r2SCAN gives MgPt2Si (space group #139) (lattice parameters set to MgPt2Ga values) a ⟨d_NN⟩ of 2.722 angstrom and an average distance from the Si site to its 12 nearest neighbors of 2.771 angstrom.

HSE06 predicts that an AuS2ScSeSn(010) slab (space group #63) (film thickness 14.0 Å) has a ⟨d_NN⟩ of 2.497 angstrom, a separation of the film's two opposite outermost atomic planes of 12.51 angstrom and a shortest interatomic distance of 2.322 angstrom.

r2SCAN predicts that layered perovskite O4Sr2Ti (shear strain of +1.2% between the [110] and [001] directions) has a ⟨d_NN⟩ of 2.109 angstrom, a d_min(Sr–first shell) of 2.477 angstrom and a longest Sr bond length in the first coordination shell of 2.761 angstrom.

r2SCAN predicts that ZrPtPb (space group F-43m) (on the lattice of ZrPtSn) has a ⟨d_NN⟩ of 2.763 angstrom and an average distance from the Pb site to its 4 nearest neighbors of 2.763 angstrom.

r2SCAN gives NiO3Si (space group #148) (lattice parameters set to NiGeO3 values) a ⟨d_NN⟩ of 1.872 angstrom and an average distance from the Si site to its 6 nearest neighbors of 1.843 angstrom.

HSE06 predicts that an IrPTe(010) slab (space group #29) (film thickness 18.2 Å) has a ⟨d_NN⟩ of 2.398 angstrom, a separation of the film's two opposite outermost atomic planes of 16.65 angstrom and a shortest interatomic distance of 2.267 angstrom.

r2SCAN gives a CuGe2Mg3Sc3(10-10) slab (space group #189) (film thickness 18.1 Å) a ⟨d_NN⟩ of 2.716 angstrom, a separation of the film's two opposite outermost atomic planes of 16.73 angstrom and a shortest interatomic distance of 2.622 angstrom.

r2SCAN predicts that orthorhombic Bi2Se3 (space group Pnma) (+2.25% shear strain between [010] and [001]) has a ⟨d_NN⟩ of 2.766 angstrom, a d_min(Se–first shell) of 2.714 angstrom and a longest Se bond length in the first coordination shell of 3.256 angstrom.

PBEsol predicts that LuO4Sc (space group #8) (lattice parameters set to LuYO4 values) has a ⟨d_NN⟩ of 1.950 angstrom and an average distance from the Sc site to its 7 nearest neighbors of 2.260 angstrom.

HSE06 gives an I3InSn(110) slab (space group #12) (film thickness 17.2 Å) a ⟨d_NN⟩ of 3.045 angstrom, a separation of the film's two opposite outermost atomic planes of 16.45 angstrom and a shortest interatomic distance of 2.891 angstrom.

r2SCAN predicts that BNi2 (space group #140) (shear strain of +6.75% between the [001] and [100] directions) has a ⟨d_NN⟩ of 2.061 angstrom, a d_min(B–first shell) of 2.061 angstrom and a longest B bond length in the first coordination shell of 2.164 angstrom.

r2SCAN gives AsB2Bi (space group #115) (lattice parameters set to B2AsSb values) a ⟨d_NN⟩ of 2.135 angstrom and an average distance from the Bi site to its 4 nearest neighbors of 2.273 angstrom.

r2SCAN gives AlLuO3 (space group #11) (lattice parameters set to ScAlO3 values) a ⟨d_NN⟩ of 1.833 angstrom and an average distance from the Lu site to its 6 nearest neighbors of 2.177 angstrom.

HSE06+D3 gives Se5Ta2 (space group #59) (-3% equibiaxial strain in (001), other strain components zero) a ⟨d_NN⟩ of 2.367 angstrom, a d_min(Ta–first shell) of 2.247 angstrom and a longest Ta bond length in the first coordination shell of 2.609 angstrom.

r2SCAN gives a Cu2In(001) slab (space group #63) (film thickness 8.5 Å) a ⟨d_NN⟩ of 2.576 angstrom, a separation of the film's two opposite outermost atomic planes of 7.087 angstrom and a shortest interatomic distance of 2.498 angstrom.

r2SCAN gives AlCu6Mg (space group #225) (lattice parameters set to Pt6MgAl values) a ⟨d_NN⟩ of 2.762 angstrom and an average distance from the Cu site to its 12 nearest neighbors of 2.762 angstrom.

r2SCAN gives AuIn2 (space group Fm-3m) (+1.5% uniaxial strain along [111], other dimensions held) a ⟨d_NN⟩ of 2.858 angstrom, a d_min(In–first shell) of 2.858 angstrom and a longest In bond length in the first coordination shell of 2.873 angstrom.

r2SCAN gives a Mo4Zr(100) slab (space group #87) (film thickness 14.3 Å) a ⟨d_NN⟩ of 2.684 angstrom, a separation of the film's two opposite outermost atomic planes of 12.99 angstrom and a shortest interatomic distance of 2.538 angstrom.

r2SCAN+D3(BJ) gives 1T-Se2Ti (ε = +1.5% along [11-20], all other strain components zero) a ⟨d_NN⟩ of 2.545 angstrom, a d_min(Se–first shell) of 2.545 angstrom and a longest Se bond length in the first coordination shell of 2.557 angstrom.

r2SCAN predicts that Lu2AlNbO7 (space group Cm) (+1.6% biaxial strain in the (001) plane, other dimensions held) has a ⟨d_NN⟩ of 1.892 angstrom, a d_min(Al–first shell) of 1.790 angstrom and a longest Al bond length in the first coordination shell of 1.823 angstrom.

PBEsol predicts that Ag3Au3CuIn3 (space group #156) (lattice parameters set to CuNi3Au3In3 values) has a ⟨d_NN⟩ of 2.549 angstrom and an average distance from the Ag site to its 11 nearest neighbors of 2.734 angstrom.

r2SCAN gives a Cu2Nb(110) slab (space group #139) (film thickness 9.6 Å) a ⟨d_NN⟩ of 2.518 angstrom, a separation of the film's two opposite outermost atomic planes of 7.599 angstrom and a shortest interatomic distance of 2.434 angstrom.

HSE06 gives the (001) surface of CsAuSe2S (space group C2/c) (7.0 Å film) a ⟨d_NN⟩ of 2.537 angstrom, a separation of the film's two opposite outermost atomic planes of 6.273 angstrom and a shortest interatomic distance of 2.222 angstrom.

r2SCAN predicts that AgCdCuSe4Si (space group #82) (lattice parameters set to AgCuCdGeSe4 values) has a ⟨d_NN⟩ of 2.424 angstrom and an average distance from the Si site to its 4 nearest neighbors of 2.316 angstrom.